* K2ThNpTe4 in P2/m, no. 10: r2SCAN+rVV10 formation energy -1.40 eV/atom
* CsPbAsS4 in P21, no. 4: r2SCAN+rVV10 formation energy -0.69 eV/atom
* TeSe2 in P-3m1, no. 164: HSE06+D3 formation energy 0.03 eV/atom
* Ga2Te3 in Fd-3, no. 203: r2SCAN+rVV10 formation energy -0.25 eV/atom [expt.: Ga2Te3 (F-43m): formation enthalpy -199 kJ/mol, or -0.4125 eV/atom (298 K, calorimetry)]
* Mg3AuZn2 in P4/mmm: r2SCAN meta-GGA formation energy -0.26 eV/atom
* Ba2AgGe3 in Fddd: r2SCAN meta-GGA formation energy -0.62 eV/atom
* YCu2 in Imma, no. 74: HSEsol formation energy -0.23 eV/atom
* ScTaTi2P2 in I4mm, no. 107: DFT (PBEsol) formation energy -1.09 eV/atom